According to r2SCAN+rVV10, a HfSSe/MoTeS van der Waals heterostructure has an interlayer binding energy of 15.7 meV/Å², a d_interlayer of 3.37 Å and an interfacial dipole shift of -0.0258 eV.

At the r2SCAN+rVV10 level, ZrSeS on ZrSSe shows an interlayer binding energy of 13.60 meV/Å², a d_interlayer of 3.348 Å and an interfacial dipole shift of 0.015 eV.

At the r2SCAN+rVV10 level, a HfSe2/WS2 van der Waals heterostructure shows an interlayer binding energy of 15.8 meV/Å², a d_interlayer of 3.40 Å and an interfacial dipole shift of 0.0280 eV.

According to r2SCAN+rVV10, a CaFI/PtSe2 van der Waals heterostructure has an interlayer binding energy of 11.3 meV/Å², a d_interlayer of 3.67 Å and an interfacial dipole shift of -0.138 eV.

At the r2SCAN+rVV10 level, a MoTeS/PtSSe van der Waals heterostructure shows an interlayer binding energy of 16.44 meV/Å², a d_interlayer of 3.357 Å and an interfacial dipole shift of 0.135 eV.

According to r2SCAN+rVV10, Bi2Te3 on In2Se3-oct has an interlayer binding energy of 13.5 meV/Å², a d_interlayer of 3.51 Å and an interfacial dipole shift of -0.166 eV.

According to r2SCAN+rVV10, a MgI2/ZrSe3 van der Waals heterostructure has an interlayer binding energy of 11.8 meV/Å², a d_interlayer of 3.80 Å and an interfacial dipole shift of -0.0406 eV.

At the r2SCAN+rVV10 level, a ZrNBr/GaS van der Waals heterostructure shows an interlayer binding energy of 13.1 meV/Å², a d_interlayer of 3.54 Å and an interfacial dipole shift of -0.0298 eV.

According to r2SCAN+rVV10, a TiNBr/Bi2Te2S van der Waals heterostructure (remark: unreliable, as it has next to no gap) has an interlayer binding energy of 11.7 meV/Å² and a d_interlayer of 3.62 Å.

According to r2SCAN+rVV10, a MoSe2/GeBi2Te4 van der Waals heterostructure has an interlayer binding energy of 15.58 meV/Å² and a d_interlayer of 3.582 Å.

According to r2SCAN+rVV10, BiOBr on MoTe2 has an interlayer binding energy of 13.65 meV/Å², a d_interlayer of 3.703 Å and an interfacial dipole shift of -0.02 eV.

According to r2SCAN+rVV10, a MgCl2/PdSe2 van der Waals heterostructure has an interlayer binding energy of 9.97 meV/Å², a d_interlayer of 3.42 Å and an interfacial dipole shift of -0.102 eV.